When magnesium oxide (100) [Fm3̄m] grown on copper (111) [Fm3̄m] is calculated with r2SCAN+rVV10 (remark: this method missed its lab check), the film-normal component of the film material's bulk static dielectric tensor is 9.38 and the surface-normal component of the film material's bulk electronic dielectric tensor is 3.01.